DFT results

| crystal | symmetry | functional | result |
|---|---|---|---|
| cubic In3Mg | Pm-3m | PET-OMAD-S (machine-learned potential) | unit-cell volume 95.37 Å³; number of atoms in the cell 4 |
| tetragonal B2CdIr5MgNi | P4_2/mnm | r2SCAN | volume of the conventional unit cell 516.8 Å³; number of atoms in the cell 40 |
| hexagonal BCaOs | P6_3/mmc | r2SCAN | conventional cell volume (6 atoms) 100.0 Å³ |
| orthorhombic BrO2PbSb | Cmcm | BEEF-vdW | volume of the unit cell (Z = 4) 425.4 Å³; volume per atom 21.27 Å³ |
| rhombohedral BNNi | R3m | r2SCAN | unit cell volume (hexagonal axes, Z = 18) 411.5 Å³; volume per atom 7.620 Å³ |
| cubic Ba2GaNbO6 | Fm-3m | SCAN | volume of the conventional unit cell (40 atoms) 528.4 Å³ |
| trigonal Ca2GeS3 | P-3m1 | PBEsol | unit-cell volume 129.2 Å³; number of atoms in the cell 6 |
| triclinic C5H11F3N2 | P-1 | r²SCAN+rVV10 | volume of the unit cell 345.7 Å³; number of formula units Z 2 |
| Ni23Ge6Te4 | Amm2 | r²SCAN+rVV10 | unit cell volume (Z = 2) 852.7 Å³ |
| rhombohedral Cs2F6KSb | R3m | r²SCAN+U | cell volume (hexagonal axes, Z = 3) 635.1 Å³ |
| 2H-AsIn | - | PET-OMat-S (machine-learned potential) | cell volume V (Z = 2) 118.8 Å³; volume per atom 29.69 Å³ |
| rhombohedral Be2N2OTi2 | R-3m | r²SCAN+rVV10 | volume of the conventional unit cell (hexagonal axes, Z = 3) 170.7 Å³ |